Computed values

CdXe3 (P63/mmc) by r2SCAN+rVV10 → total spin moment 0.00 μB/formula unit
CoVWN4 (P3m1) by r²SCAN → total spin moment 0.00 μB/formula unit
Ba2GeP2 (P21/c) by HSEsol → total spin moment 0.00 μB/formula unit
Sr3LaCu2Al2O10 (P21) by r²SCAN → total spin moment 0.00 μB/formula unit
HgTe (Pa-3) by r2SCAN+rVV10 → total spin moment 0.00 μB/formula unit
K3AsO4 (I-42m) by r²SCAN → total spin moment 0.00 μB/formula unit
BeSn2N2 (Pm) by r²SCAN → total spin moment 0.00 μB/formula unit
NaMnVCl6 (P-31c) by r2SCAN+U → total spin moment 7.00 μB/formula unit
PbCu16Be7Ge7SiSe32 (P-42m) by PBEsol → total spin moment 0.00 μB/formula unit
MgCrO4 (Cmcm) by r2SCAN+U → total spin moment 0.00 μB/formula unit
SnS (R3m) by r2SCAN+rVV10 → total spin moment 0.00 μB/formula unit
CoPt2Ni3 (Cm) by HSE06 (remark: another spin order may be lower) → total spin moment 5.55 μB/formula unit